DFT results

Formula; Symmetry; Theory; ħω_ph at 50% of cumulative ρ(77 K) [meV]
Ba2Bi; #139; r²SCAN; 5.1
YCoGa5; #123; r²SCAN; 13
Hf4BiAsP2; #187; PBEsol with spin–orbit coupling; 13
Y2NiZn; P21/m; r²SCAN; 11
SrAuIn2Ge; #107; PBEsol with spin–orbit coupling; 7.7
Ta3B4; #71; r²SCAN; 20
η-TiNi3; P63/mmc; r²SCAN; 21
tantalum (Ta); #113; r²SCAN; 12
Y5As4P; #87; r²SCAN; 22
LaMg2Cu9; #194; r²SCAN; 12
Hf4AlC2S; #187; PBEsol with spin–orbit coupling; 18
Cu7Ag; #225; r²SCAN; 15